Calculated properties

## Si2Te3, neutral Si-on-Te antisite in a sheet, 30-atom cell
r²SCAN results
work function: 4.65 eV

## YPdGa2Al4 (space group P4/mmm), (001) surface, ending in half a plane of Y over Ga
r²SCAN results
work function: 3.56 eV

## (111) Cu<sub>13</sub>Ge<sub>3</sub>MoS<sub>16</sub> surface (space group P-43n), Mo-terminated, with 16 S beneath
r²SCAN results
work function: 5.78 eV

## (0001) Ca<sub>2</sub>Pd<sub>3</sub>Cu surface (space group R-3m)
r²SCAN results
work function: 2.81 eV

## (101) L10 iron palladium surface (space group P4/mmm), FePd-terminated, with FePd beneath
r²SCAN results
work function: 4.61 eV

## (010) FePt<sub>3</sub>Cu<sub>2</sub> surface (space group Cmmm), 17.5 Å thin film
PBEsol results
work function: 5.20 eV

## MgHfBi, (100)-cut slab, thickness ≈ 11 Å, indexed as {110} in the underlying tetragonal cell, Hg substituted for the outermost Mg
BLYP results
work function: 3.85 eV

## (010) Fe<sub>3</sub>Zn<sub>10</sub> surface (space group Fmm2)
r²SCAN results
work function: 4.39 eV

## (110) Cu3Au-type ScIr<sub>3</sub> surface, ScIr-terminated, with 2 Ir beneath
r²SCAN results
work function: 3.78 eV

## (001) Ba<sub>5</sub>O<sub>4</sub> surface (space group I4/m)
r²SCAN results
work function: 2.27 eV

## Sr3Nb2O7 (space group I4/mmm), (110) surface
r²SCAN results
work function: 2.55 eV

## (101) MnP-type tungsten monophosphide surface
PBEsol results
work function: 4.79 eV

## (11-20) AgCuZn<sub>2</sub> surface (space group R-3m), 4.1 Å thin film
SOGGA results
work function: 3.89 eV

## (11-20) Ir<sub>3</sub>RhCo<sub>4</sub> surface (space group R3m), 4.0 Å thin film
r²SCAN results
remark: doubtful
work function: 4.60 eV

## (100) stannite copper iron tin sulphide surface, 13.5 Å thin film
PBEsol results
remark: not the ground state
work function: 5.30 eV

## VSn<sub>2</sub>S<sub>2</sub>Se<sub>4</sub> (space group Cm), ultrathin sheet, number of layers: 1
LDA results
work function: 5.74 eV

## (0001) BaCaZn<sub>2</sub>Ge<sub>2</sub> surface (space group P-3m1), terminated by a half-occupied layer of Ba, with Ge beneath
r²SCAN results
work function: 1.62 eV

## (110) BaNb<sub>8</sub>O<sub>14</sub> surface (space group Pbam), Nb-terminated, with 2 O beneath
r²SCAN results
work function: 4.35 eV

## (110) MgTiOsIr surface (space group F-43m)
r²SCAN results
work function: 4.45 eV

## (111) L21 Co<sub>2</sub>MnSb surface, Co-terminated, with Sb beneath
r²SCAN results
work function: 3.92 eV

## (0001) D019 WIr<sub>3</sub> surface
PBEsol results
work function: 5.48 eV

## (321) Sc<sub>3</sub>Ni<sub>2</sub> surface (space group P-1), without spin polarization
r²SCAN results
work function: 3.47 eV

## (20-1) Hf<sub>2</sub>Ni<sub>4</sub>Cu<sub>3</sub> surface (space group C2/m), without spin polarization
r²SCAN results
work function: 4.24 eV

## (031) MnIr<sub>2</sub> surface (space group Immm)
r²SCAN results
work function: 5.17 eV

## (010) Pt<sub>3</sub>Pb<sub>2</sub>Sb surface (space group Cmcm)
r²SCAN results
work function: 4.21 eV

## CrN2 (space group P-6m2), (11-20) surface, 6.7 Å film
PBEsol results
work function: 3.50 eV

## (0001) Zr<sub>2</sub>Ta<sub>3</sub>Ir surface (space group P6<sub>3</sub>/mmc), terminated by a half-occupied layer of Ir, with Zr beneath
r²SCAN results
work function: 3.38 eV

## (0001) 1T-niobium(IV) telluride surface (space group P-3m1)
r2SCAN+rVV10 results
work function: 4.77 eV

## (101) Tm<sub>3</sub>Fe<sub>4</sub>Ge<sub>4</sub> surface (space group Immm), Tm-terminated, with Ge beneath
r²SCAN results
work function: 3.45 eV

## W3BC2 (space group P-6m2), (11-20) surface
r²SCAN results
work function: 4.28 eV

## (0001) 1T-titanium(IV) selenide surface
r2SCAN+rVV10 results
work function: 5.54 eV

## (001) GdCo<sub>2</sub>Ge<sub>2</sub> surface (space group I4/mmm), Gd-terminated, with Ge beneath
r²SCAN results
work function: 2.75 eV